First-principles data

Calculations on ZrLi₂N₂ (P3̄m1) with r²SCAN+rVV10 yield a unit cell volume of 50.20 Å³ and a number of formula units Z of 1.